DFT results

r2SCAN+D3(BJ) predicts that Sn substituting for Al in ScAgZnAl (F-43m) (1 in 8) has a substitution energy of 0.56 eV.
hybrid DFT (HSE06) gives Ti substituting for Hf (site 2 of 2) in SrHf3As4 (P63/mmc) (1 in 18) (remark: doubtful: it includes the strain energy of another functional's geometry) a substitution energy of 0.59 eV.
r2SCAN+SOC predicts that the Ta_Ti defect (site 2 of 2) in Ti3SnC (C2/m) (1 in 18) (remark: doubtful: it includes the strain energy of another functional's geometry) has a substitution energy of 0.95 eV.
MS1 gives Ru substituting for Ir in Sr2IrCoSi2 (P-4m2) (1 in 4) (remark: doubtful: it includes the strain energy of another functional's geometry) a substitution energy of 0.64 eV.
DFT (PBEsol) predicts that Ta substituting for Hf in Be17Hf2 (R-3m) (1 in 4) has a substitution energy of 0.49 eV.
hybrid DFT (HSE06) predicts that the Rb_Ba defect in BaPtZn (P6_3/mmc) (1 in 8) has a substitution energy of 1.61 eV.
hybrid DFT (HSE06) predicts that the Sn_Ca defect (site 2 of 2) in Ca3V2O8 (tricalcium divanadate) (C2/m) (1 in 12) has a substitution energy of 4.81 eV.
DFT (r2SCAN) gives Sn substituting for W in WV2O6 (P42/mnm) (1 in 4) a substitution energy of 1.81 eV.
SevenNet-l3i5 (machine-learned potential) predicts that Cr substituting for Fe in MnFe (P-6m2) (1 in 18) has a substitution energy of -0.50 eV.
DFT (r2SCAN) predicts that the Zr_Ti defect (3-fold site) in Hf2Ti3N4 (P-3m1) (1 in 12) has a substitution energy of 0.25 eV.
hybrid DFT (HSE06) gives the Ir_Nb defect in Nb3S4 (P6_3/m) (1 in 12) (remark: doubtful: it includes the strain energy of another functional's geometry) a substitution energy of 3.29 eV.
N12 predicts that the As_Te defect in Na5CuO2Te (P4/mmm) (1 in 4) (remark: doubtful: it includes the strain energy of another functional's geometry) has a substitution energy of 2.34 eV.